First-principles data

crystal  symmetry  case  theory  remark  result
Cd2CaCs2S4  C2/m  +1.2% uniaxial strain along [100]  HSE06  -  calculated lowest direct bandgap 3.002 eV
Ge3O4  P42/mbc  O-site vacancy, site 8g at 0.33 0.83 0.25, in the growth that favours it most  r2SCAN with HSE06 band edges  further charges may be stable  E_form (EF at midgap) 1.74 eV
BiScS3  P21/m  -  r2SCAN+rVV10+SOC  -  formation energy from the elements -1.30 eV atom⁻¹
rutile MgF2  P42/mnm  started as Pnnm  PET-MAD-S 1.6+D3(BJ) (machine-learned potential)  -  ΔE relative to the rutile structure 0.00 meV/atom
C14H16N2S  P-1  -  r2SCAN+rVV10  -  bulk modulus K 10 GPa
La3Ag2Al7  R-3m  neutral Al-on-Ag antisite, 48-atom cell  r2SCAN+D4  -  mean density of states in a window of roughly ±0.4 eV centred on EF 0.359 states/eV per atom
MgSiAsP  I212121  -  r2SCAN  -  mean Mg Bader volume 7.0 Å³; mean Si Bader volume 10.8 Å³; mean As Bader volume 35.8 Å³; mean P Bader volume 34.6 Å³
SnZrS3  Pnma  conduction electrons  HSE06 + SOC  -  maximum power factor divided by relaxation time at 300 K 14 ×10¹⁰ W/(m K² s); maximum power factor divided by relaxation time at 600 K 27 ×10¹⁰ W/(m K² s); maximum power factor divided by relaxation time at 900 K 41 ×10¹⁰ W/(m K² s)
InTbBa2Se5  Cmc21  -  r2SCAN+rVV10 shifted to the HSE06 gap  -  index of refraction along a at a wavelength of 589 nm 2.77; RI at 589 nm (along b) 2.67; real part of the refractive index for E ∥ c at 589 nm 2.74
Sn2TlCl5  I4/mcm  -  r2SCAN+rVV10  -  number of electrons in occupied 6s states per Tl atom 2.0; VBM-referenced center of mass of the occupied Tl 6s partial DOS -3.12 eV; number of electrons in occupied 6p states per Tl atom 0.7; number of electrons in occupied 5s states per Sn atom 1.9; VBM-referenced center of mass of the occupied Sn 5s partial DOS -4.30 eV; number of electrons in occupied 5p states per Sn atom 1.4
NbAg3S2TeSe  Cm  -  PBEsol  -  softest optical mode frequency at q = 0 (negative if unstable) 44.56 cm⁻¹; average high-frequency dielectric constant 6.294; directionally averaged long-wavelength refractive index 2.509
Tl4NaK3Br8  R-3m  -  HSE06  -  bandgap calculated with spin–orbit coupling (SOC) 3.74 eV
Ti6Mn5Ru  Immm  -  r2SCAN  -  DOS(EF) 0.78 per eV per atom
Ir4SrB4  P42/n  (130) face  PBEsol  -  surface energy γ 1.67 J m⁻²
PuAgRb2Cl6  I4/m  -  HSE06  -  calculated energy band gap 3.32 eV
bixbyite In2O3  Ia-3  complex of an O-site vacancy and the H interstitial  HSE06  the atom fills the vacancy  pairing energy for (V_O-H_i) (q = +1) from V_O (q = +1) + H_i (q = +1) + e⁻ (energy cost of separating the pair) 0.54 eV
MnCd3Se4  P-43m  -  r2SCAN+rVV10  -  E_hull 12 meV/atom; cohesive energy 3.05 eV atom⁻¹; D_calc 5.35 g cm⁻³
BaGaBO3F2  P63/m  substitutional Si on the Ga site  r2SCAN with HSE06 band edges  -  (0/+1) charge transition level above the VBM 6.16 eV; donor ionization energy (0/+1) 1.05 eV
Tl2CeAcSe4  P2/m  -  r2SCAN+rVV10  -  electron density-of-states effective mass 8.4 m₀; conduction band effective density of states Nc at 300 K 6.2e+20 per cm³; energy separation to the next conduction band of the same spin 0.00 eV; separation between the spin-up and spin-down conduction band minima 0.46 eV; hole DOS mass mdh 17 m₀; effective density of states in the valence band at 300 K 1.7e+21 per cm³
PrSO4Cl  P21/c  -  r2SCAN  without LO-TO splitting  top zone-centre optical mode 1224 cm⁻¹
AlSb  -  (331) face  r2SCAN  may be polar  surface energy γ 0.86 J m⁻²
SnCsBO3  P213  -  r2SCAN  -  average Cs Bader charge 0.86 e; average Sn Bader charge 1.33 e; average B Bader charge 2.40 e; average O Bader charge -1.53 e
CsIr2As2  I4/mmm  -  r2SCAN  -  average Cs Bader charge 0.74 e; average Ir Bader charge -0.36 e; average As Bader charge -0.01 e
Co4IrFe  Pmmm  -  PBEsol  not the ground state  mean atomic volume 11.2 Å3/atom